According to r2SCAN+U+rVV10, Mn(PF6)2 (P-1, #2) has a volume of 11.4 Å³/atom.
At the the study of doping limits (r2SCAN+rVV10, against HSE06's band edges) level, RuOsTe4 (P2/m, #10) shows a p-type doping limit above the valence-band top of -0.70 eV and a n-type doping limit below the conduction-band bottom of -0.11 eV.